Within HSE06, a N dopant on an O site in glassy Al0.25Hf0.125O0.625 (mean over sites) (remark: this method missed its lab check; a learned potential made the glass) is found to have a vertical transition level (0 → -1) relative to the valence band maximum of 3.76 eV, a vertical charge transition level below the CBM, charge 0 to -1 of 1.97 eV, a vertical transition level (-1 → 0) relative to the valence band maximum of 0.58 eV and a vertical charge transition level below the CBM, charge -1 to 0 of 5.15 eV.
A N dopant on an O site in Mo3InLiO8 in #156 (site 3d at 0.5 0.5 0.32) was studied in DD-RSH-CAM, where its trap level Et − Ev (0/+) equals 0.67 eV, its trap depth Ec − Et (0/+) equals 2.47 eV, its trap level Et − Ev (−/0) equals 1.35 eV and its trap depth Ec − Et (−/0) equals 1.78 eV.